Calculated properties

crystal, space group, method, result
orthorhombic BaNiS₂, #63, DFT-r2SCAN, total magnetization per formula unit 0.00 Bohr magnetons
rhombohedral Ba₂NiIrO₆, #166, DFT-r2SCAN, total spin moment 2.0 μB/formula unit